Zn4SeS3 (P-43m) / r2SCAN meta-GGA / temperature coefficient of the band gap at 300 K -0.46 meV/K / zero-point motion correction to the bandgap -112 meV / vibrational correction to the energy gap at 300 K including zero-point motion -199 meV / Eg(300 K) − Eg(0 K) -87 meV / directionally averaged high-frequency permittivity 5.70